First-principles data

crystal & space group & functional & remark & net magnetization [μB/atom] \\
\hline
tetragonal BaMgZnAs$_{2}$ & I$\bar{4}$m2 & r2SCAN & - & 0.00 \\
trigonal MgGe$_{2}$As$_{2}$Se$_{2}$ & P$\bar{3}$m1 & r²SCAN+rVV10 & - & 0.00 \\
Hf3V3Ga2B & P-62m & r2SCAN & - & 0.00 \\
cubic thallium hexafluorosilicate & - & HSE06 & - & 0.00 \\
NaCo2Al3O9 & P-3, trigonal & r2SCAN & the magnetic order is undecided & 0.13 \\
monoclinic LiAuI$_{4}$ & P2$_{1}$/c & r²SCAN+rVV10 & - & 0.00 \\
rhombohedral Li$_{3}$Ni$_{4}$O$_{7}$ & R3 & r2SCAN & - & 0.07 \\
orthorhombic Ba$_{2}$SrO$_{2}$ & Cmcm & r2SCAN & - & 0.00 \\
Li2Mg2O3 & R-3m & HSE06 & - & 0.00 \\
cubic CaYMnH$_{6}$ & F$\bar{4}$3m & PBE & - & 0.00 \\
tetragonal Ba$_{3}$Zr$_{3}$O$_{6}$N$_{2}$ & P4/mmm & r2SCAN & - & 0.00 \\
KNaBa2V2O8 & P-3m1 & r2SCAN & - & 0.00 \\